## Al1 Bi1 O4 (Cmmm, No. 65)
DFT-PBEsol results
volume of the conventional unit cell: 135.2 Å³
number of atoms in the cell: 12

## Ba1 Pd1 Se2 (Cmcm, No. 63)
r2SCANh results
unit cell volume: 459.7 Å³
number of atoms in the cell: 16
volume per atom: 28.73 Å³

## Cl4 I1 K5 (R-3m, No. 166)
PET-OMat-S (machine-learned potential) results
unit cell volume (hexagonal axes): 1051 Å³
number of atoms in the cell: 30

## rock-salt InSb (Fm-3m, No. 225)
DFT (r2SCAN) results
unit cell volume (Z = 4): 225.6 Å³

## Mg4Ga (Imma)
DFT (r2SCAN) results
cell volume V (20 atoms): 415.6 Å³

## NiCuAl (P63/mmc)
DFT (r2SCAN) results
cell volume V: 70.92 Å³
number of formula units Z: 2

## O4 Si1 W1 (I-4m2, No. 119)
DFT-PBE results
unit cell volume (12 atoms): 211.4 Å³

## RuO2 (Pa-3)
DFT (r2SCAN) results
volume of the unit cell (12 atoms): 113.9 Å³

## WFeIrRh (I-4m2)
DFT-PBEsol results
unit-cell volume: 108.5 Å³
number of atoms in the cell: 8

## Ag2 Bi1 Cr3 O8 (R-3m, No. 166)
PBE+U results
unit cell volume (hexagonal axes): 541.4 Å³
number of atoms in the cell: 42
volume per atom: 12.89 Å³

## Pb3 Sb1 Te2 (Immm, No. 71)
r2SCAN+rVV10 results
unit cell volume: 396.6 Å³
number of atoms in the cell: 12

## Cu4 Ge1 Mg2 S8 Si1 (Amm2, No. 38)
DFT (r2SCAN) results
conventional cell volume: 604.1 Å³
number of atoms in the cell: 32